Q: What does r2SCAN+rVV10 give for RbHoO2(0001) on top of lead sulfide (100)?
A: The work of separation is 0.26 J/m^2, the shortest film–substrate distance is 3.72 Å and the interfacial dipole shift is -1.78 eV.